DFT results

Compound & Method & Remark & Result \\
\hline
Cu(100) on a Hf3Si2(100) substrate & r²SCAN+rVV10 & - & work of separation (WoS) 3.58 J m⁻²; closest atomic contact across the interface 2.37 Å; contact potential across the interface 0.467 eV \\
P42/mnm TaO2(100) on Fm-3m PbS(100) & r²SCAN+rVV10 & this method failed a lab check: work of separation & work of separation (WoS) 0.51 J m⁻² \\
ZnSe(110) on an AgAlTe2(101) substrate & r²SCAN+rVV10 & - & work of separation (WoS) 0.217 J m⁻²; closest atomic contact across the interface 2.48 Å; interface dipole potential -0.0196 eV \\
I-42m Cu2ZnGeS4(001) on Ia-3 Lu2O3(100) & r²SCAN+rVV10 & - & work of separation (WoS) 1.04 J m⁻²; closest atomic contact across the interface 1.86 Å; interface dipole potential 0.805 eV \\
R-3m GeSb2Te4(0001) on Pm-3m LaAlO3(110) & r²SCAN+rVV10 & - & work of separation (WoS) 0.38 J m⁻²; closest atomic contact across the interface 3.19 Å; interface dipole potential -0.16 eV \\
NiAl(110) on a BeS(110) substrate & r²SCAN+rVV10 & this method failed a lab check: work of separation & work of separation (WoS) 0.669 J m⁻² \\
ScGe2(010) on an Ag2O3(010) substrate & r²SCAN+rVV10 & this method failed a lab check: work of separation & work of separation (WoS) 8.90 J m⁻² \\
Fm-3m Co2FeSi(110) on Fm-3m Au(110) & r²SCAN+rVV10 & - & work of separation (WoS) 3.00 J m⁻²; closest atomic contact across the interface 2.56 Å; contact potential across the interface -0.258 eV \\
P6/mmm LaZn5(0001) on P63/mmc Tm(0001) & r²SCAN+rVV10 & - & work of separation (WoS) 3.00 J m⁻²; closest atomic contact across the interface 2.81 Å; contact potential across the interface 1.24 eV \\
F-43m BeS(111)B on R-3m RbHoS2(0001) & r²SCAN+rVV10 & - & work of separation (WoS) 0.26 J m⁻²; closest atomic contact across the interface 3.24 Å; interface dipole potential 1.56 eV \\
Mg3P2(110) on a BaSe(100) substrate & r²SCAN+rVV10 & - & work of separation (WoS) 0.59 J m⁻²; closest atomic contact across the interface 2.58 Å; interface dipole potential 1.22 eV \\
B-terminated MoB2(0001) with a Cu3Au(111) overlayer & r²SCAN+rVV10 & - & interfacial cleavage energy 2.89 J m⁻²; work of adhesion (limited to the metal's work of cohesion) 2.89 J m⁻²; contact angle θ 39 deg; separation between the metal and substrate slabs 1.93 Å \\
Ir(111) on YAlO3(001) (orthorhombic perovskite structure) & r²SCAN+rVV10 & this method failed a lab check: a work of adhesion's change between two substrates & interfacial cleavage energy 1.67 J m⁻²; work of adhesion (limited to the metal's work of cohesion) 1.67 J m⁻²; contact angle θ 115 deg \\
F-43m GaP(100) on I-42d CaGeN2(001) & r²SCAN+rVV10 & - & work of separation (WoS) 3.15 J m⁻²; closest atomic contact across the interface 1.99 Å; interface dipole potential 2.54 eV \\
R-3m KYS2(10-14) on Fm-3m PbS(100) & r²SCAN+rVV10 & - & work of separation (WoS) 0.889 J m⁻²; closest atomic contact across the interface 2.79 Å; interface dipole potential -0.622 eV \\
TiPtGe(110) on a cubic GeTe(110) substrate & r²SCAN+rVV10 & - & work of separation (WoS) 2.08 J m⁻²; closest atomic contact across the interface 2.52 Å; interface dipole potential -0.376 eV \\
Cu2MgSiSe4(010) on a SrTa2O6(101) substrate & r²SCAN+rVV10 & - & work of separation (WoS) 0.56 J m⁻²; closest atomic contact across the interface 1.94 Å; interface dipole potential 1.41 eV \\
TaIr3(100) on a WC(10-10) substrate & r²SCAN+rVV10 & - & work of separation (WoS) 5.66 J m⁻²; closest atomic contact across the interface 2.00 Å; contact potential across the interface -0.337 eV \\
YPO4(100) with a Pb(111) overlayer & r²SCAN+rVV10 & this method failed a lab check: a work of adhesion's change between two substrates & interfacial cleavage energy 0.46 J m⁻²; work of adhesion (limited to the metal's work of cohesion) 0.46 J m⁻²; contact angle θ 90 deg \\
Pm-3m LaPd3(100) on Pm-3m Cu3Au(100) & r²SCAN+rVV10 & - & work of separation (WoS) 3.67 J m⁻²; closest atomic contact across the interface 2.53 Å; contact potential across the interface 0.14 eV \\
TiSi2(010) (Cmcm) on an AlGaN2(010) [wurtzite (10-10)] substrate & r²SCAN+rVV10 & this method failed a lab check: work of separation & work of separation (WoS) 2.55 J m⁻² \\
In(001) on a NbIr3(110) substrate, coincidence cell 4 & r²SCAN+rVV10 & - & work of separation (WoS) 3.63 J m⁻²; closest atomic contact across the interface 2.66 Å; contact potential across the interface -0.590 eV \\
P2O5(100) on a ferroelectric orthorhombic HfO2(110) substrate & r²SCAN+rVV10 & - & work of separation (WoS) 0.519 J m⁻²; closest atomic contact across the interface 2.27 Å; interface dipole potential -0.947 eV \\
TaS3(10-2) on an Al5C3N(0001) substrate & r²SCAN+rVV10 & this method failed a lab check: work of separation & work of separation (WoS) 0.37 J m⁻² \\